DFT results

According to MACE-MPA-0 (machine-learned potential), Ti2HfCN2 (Immm) has a volume of the conventional unit cell (12 atoms) of 125.8 Å³.
At the r²SCAN level, V<sub>2</sub>Si (I4/mcm) shows a volume of the conventional unit cell of 157.5 Å³ and a number of atoms in the cell of 12.
At the SevenNet-l3i5 (machine-learned potential) level, TiLi<sub>4</sub>S<sub>4</sub> (I-42m) shows a volume of the conventional unit cell of 379.1 Å³, a number of formula units Z of 2 and a volume per atom of 21.06 Å³.
According to HSE, In<sub>6</sub>AgZnAu<sub>4</sub>Y<sub>4</sub>Ca<sub>2</sub> (Imm2) has a volume of the conventional unit cell (36 atoms) of 830.2 Å³.